Q: What does DFT-HSE06 give for orthorhombic CsTl$_2$PbBr$_5$ (Immm)?
A: The calculated band gap is 3.06 eV.

Q: What does DFT-HSE06 give for monoclinic C$_{13}$H$_{17}$BrO$_5$S (P2$_1$)?
A: The calculated least direct gap is 5.12 eV and the calculated band gap with spin-orbit coupling is 5.12 eV.

Q: What does DFT-r2SCAN give for trigonal CdHg$_5$Te$_6$ (P3m1) (uniaxially strained by -1.6% along [0001])?
A: The energy relative to the unstrained cell is 1.286 meV/atom and the uniaxial stress, positive in tension is -0.742 GPa.

Q: What does DFT-r2SCAN give for ZrMn6Sn6 (P6/mmm)?
A: The states at Fermi level with spin-orbit coupling is 0.75 per eV per atom.

Q: What does DFT-r2SCAN give for tetragonal Y$_3$In$_4$Ge (I4/mcm)?
A: The volume is 24.9 Å³ per atom.

Task: estimate the r2SCAN+U result for monoclinic EuNiF$_5$ (C2/c).
Answer: bulk modulus 80 GPa

Task: estimate the r2SCAN+rVV10 result for tetragonal Ga$_2$GeBi (I-42d).
Answer: absorption of a small sphere in water (400 to 700 nm) 13 μm²/μm³ and absorption of a small sphere in water (700 to 1350 nm) 12 μm²/μm³

Task: estimate the DFT-r2SCAN result for H9MnNa2 (P-62m).
Answer: hole mass (in the ab plane) 8.7 m_e and hole mass (along c) 3.3 m_e